At the PBEsol level, tetragonal Ni2AuTa (space group I4/mmm) shows a conventional cell volume (Z = 2) of 108.4 Å³ and a volume per atom of 13.55 Å³.